Simulation summary

Fe6InN2Zn (Fm-3m, No. 225), neutral Fe antisite on the In site (FeIn), vs. pure elements, 40 atoms/cell / HSE06 (remark: doubtful: it includes the strain energy of another functional's geometry) / ΔEf -1.33 eV